Simulation summary

compound; symmetry; system; method; remark; result
Ta-terminated TaN(10−12) (tungsten carbide type)/In(101) interface; -; -; r2SCAN+rVV10; -; "interfacial work of separation 2.77 J/m2; work of adhesion (limited to the metal's work of cohesion) 1.03 J/m2; wetting angle θ 0 deg; metal–substrate distance 2.08 Å"
Sc5Se5S2; C2/m, no. 12; -; r²SCAN; -; "Sc 3d PDOS per atom integrated over occupied states 1.7; Se 4p PDOS per atom integrated over occupied states 4.8; DOS-weighted average of E − EF over occupied Se 4p states -4.21 eV; S 3p PDOS per atom integrated over occupied states 4.8; DOS-weighted average of E − EF over occupied S 3p states -4.26 eV"
CdIn2Cl2F2; C2/m, no. 12; -; r2SCAN+rVV10; -; "E_above_hull 31 meV/atom; cohesive energy per atom 3.24 eV atom⁻¹; theoretical density 4.70 g/cc"
Na2Ta4O11; R-3c, no. 167; -; r²SCAN; -; E_coh (SOC) 6.72 eV atom⁻¹
GaAs(100) with an YN(100) overlayer; -; -; r2SCAN+rVV10 with HSE06 band edges; -; "band offset VBM(YN) − VBM(GaAs) -1.37 eV; band offset CBM(YN) − CBM(GaAs) -1.61 eV"
PtTiO4; Cmmm, no. 65; temperature: 300; r²SCAN; -; "largest principal value of the r2SCAN BTE lattice thermal conductivity tensor at 300 K 36.88 W m⁻¹ K⁻¹; directionally averaged lattice thermal conductivity κl at 300 K for a monoisotopic composition (Peierls–Boltzmann equation, r2SCAN) 20.73 W m⁻¹ K⁻¹; r2SCAN BTE 4ph share of heat-carrying phonon scattering at T = 300 K 12.6 %; phonon MFP at 50% of cumulative κL at 300 K from the Boltzmann transport equation with r2SCAN 37.2 nm; lattice thermal conductivity along the a axis at 300 K from the Boltzmann transport equation with r2SCAN 12.62 W m⁻¹ K⁻¹; lattice thermal cond. κ_latt ∥ b (T = 300 K, r2SCAN, Boltzmann eq.) 12.25 W m⁻¹ K⁻¹"
Sr2GaSn3; Pmm2, no. 25; -; r²SCAN; -; N(EF) with SOC 0.37 per eV per atom
BeCdSn2As4; I-4, no. 82; T = 600 K; r2SCAN+rVV10; -; "upper cut-off frequency enclosing 50% of the integrated spectral thermal conductivity κ(ω) 37 1/cm; upper cut-off frequency enclosing 90% of the integrated spectral thermal conductivity κ(ω) 87 1/cm"
CaRh2O4; Fd-3m, no. 227; mobile holes (h⁺); r2SCAN+SOC; The undoped crystal's own electrons and holes change the coefficient by 10 μV/K or more up to 10¹⁸ per cm³ at 900 K, and the second set's often at heavier doping and lower temperature too. Those values hang on the gap, and on giving electrons and holes the same relaxation time. r2SCAN usually makes a gap too narrow. HSE06 gives these bands a gap of 3.12 eV; "thermoelectric power at 600 K and a carrier density of 1e+18 cm⁻³ 801 uV/K; thermoelectric power at 600 K and a carrier density of 1e+19 cm⁻³ 602 uV/K; thermoelectric power at 600 K and a carrier density of 1e+20 cm⁻³ 404 uV/K; thermoelectric power at 600 K and a carrier density of 1e+21 cm⁻³ 207 uV/K"
FePTe; P21/c, no. 14; fixed FeAsTe cell; HSE; -; calculated VBM–CBM gap 1.92 eV
ZrNbCu2Ge4; P4mm; -; r²SCAN; -; maximum ρλ over the transport axes 82.4 ×10⁻¹⁶ Ω m²
(010)-oriented Mn(SeO3)2 surface; P21/c, no. 14; O-terminated, with O, Se, O and Mn beneath; r2SCAN+U; -; surface energy 0.85 J/m2